According to r2SCAN, magnesium zinc selenide (Mg$_{2}$Zn$_{3}$Se$_{5}$) in R3m has a volume of the conventional unit cell (hexagonal axes) of 723.4 Å³ and a number of atoms in the cell of 30.
According to HSE06, beryllium cadmium zinc telluride (Be$_{2}$CdZn$_{3}$Te$_{6}$) in P3m1 has a volume of the conventional unit cell of 332.5 Å³, a number of formula units Z of 1 and a volume per atom of 27.71 Å³.
According to PBE0, m-zirconium oxide has a volume of the conventional unit cell of 140.5 Å³ and a number of atoms in the cell of 12.
According to r2SCAN+D4, Lu2Ge2As2Se3 in P-3m1 has a volume of the conventional unit cell of 234.0 Å³ and a number of atoms in the cell of 9.
According to SevenNet-0 (machine-learned potential), lithium hexafluoroplumbate in P$\bar{3}$1m has a volume of the conventional unit cell (Z = 1) of 108.5 Å³ and a volume per atom of 12.06 Å³.
According to PBEsol, BaNbO3 in P63/mmc has a volume of the conventional unit cell (20 atoms) of 286.3 Å³.
According to r2SCAN, Pb$_{4}$SSe$_{2}$Te in P2/m has a volume of the conventional unit cell of 241.1 Å³ and a number of formula units Z of 1.
According to r2SCAN+SOC, intermetallic Ti$_{2}$Ru$_{3}$Al in Cmmm has a volume of the conventional unit cell of 168.2 Å³ and a number of formula units Z of 2.
At the PBEsol level, In$_{4}$AlP$_{3}$As$_{2}$ in Imm2 shows a volume of the conventional unit cell of 506.2 Å³, a number of atoms in the cell of 20 and a volume per atom of 25.31 Å³.
At the PBEsol level, La$_{2}$ZnSiO$_{6}$ in P4/mmm shows a volume of the conventional unit cell (Z = 1) of 111.5 Å³ and a volume per atom of 11.15 Å³.
According to r2SCAN, strontium tin telluride (Sr$_{2}$SnTe$_{3}$) in Immm has a volume of the conventional unit cell of 434.5 Å³, a number of formula units Z of 2 and a volume per atom of 36.21 Å³.
At the r2SCAN level, copper vanadium fluoride (CuVF$_{6}$) in P$\bar{1}$ shows a volume of the conventional unit cell (Z = 1) of 96.64 Å³.
According to r2SCAN, TlGaBi in P63/mmc has a volume of the conventional unit cell of 164.3 Å³ and a number of formula units Z of 2.
At the r2SCAN+U level, iron tetrapolyvanadate in P2$_{1}$/c shows a volume of the conventional unit cell of 1123 Å³ and a number of formula units Z of 4.
According to PET-MAD-S 1.6+D3(BJ) (machine-learned potential), ZnSiAsP in I2$_{1}$2$_{1}$2$_{1}$ has a volume of the conventional unit cell (Z = 4) of 317.6 Å³ and a volume per atom of 19.85 Å³.
According to PBEsol, barium strontium indium oxide (BaSrIn$_{4}$O$_{8}$) in P$\bar{3}$1m has a volume of the conventional unit cell (14 atoms) of 244.6 Å³.